Calculated properties

[r²SCAN] cubic CaIn(111) slab (space group Pm-3m), top layer a half-occupied layer of In, then Ca: E_vac − EF = 3.44 eV
[r2SCAN+rVV10] monoclinic GeAsSe (space group C2/m), at 600 K: median mean free path of heat carriers = 14 nm, thermal-conductivity-weighted median phonon group velocity = 2.0 km s⁻¹, median τ of heat-carrying phonons = 7.1 ps
[r2SCAN+rVV10] HgCdTe2 (space group R3m), neutral Cd vacancy, Cd-rich: energy of formation = 2.15 eV
[r²SCAN] monoclinic ZrMo5 (space group C2/m): mean Bader effective charge QB of Zr = 1.14 e, mean Bader effective charge QB of Mo = -0.23 e
[r²SCAN] D019 Fe3Sn (space group P6_3/mmc): stiffness coefficient c11 = 176 GPa, stiffness coefficient c12 = 75.8 GPa, stiffness coefficient c13 = 72.5 GPa, stiffness coefficient c33 = 253 GPa, stiffness coefficient c44 = 42.3 GPa
[HSE] Li2MgI4 (space group Cmmm): calculated direct band gap = 4.536 eV
[r2SCAN+SOC] monoclinic BiRuSe (space group P2_1/c), hole carriers (remark: The undoped crystal's own electrons and holes change the coefficient by 10 μV/K or more up to 10¹⁹ per cm³ at 600 K and up to 10²⁰ at 900 K, and the second set's often at heavier doping and lower temperature too. Those values, of which some even have their sign reversed, hang on the gap, and on giving electrons and holes the same relaxation time. r2SCAN usually makes a gap too narrow. HSE06 gives these bands a gap of 0.80 eV): maximum power factor divided by relaxation time at 300 K = 17 ×10¹⁰ W/(m K² s), maximum power factor divided by relaxation time at 600 K = 36 ×10¹⁰ W/(m K² s), maximum power factor divided by relaxation time at 900 K = 41 ×10¹⁰ W/(m K² s)
[r²SCAN] Mg2Ru5GeB2 (space group P4/mbm): B 2p orbital occupancy per atom = 2.5, EF-referenced center of mass of the occupied B 2p partial DOS = -4.19 eV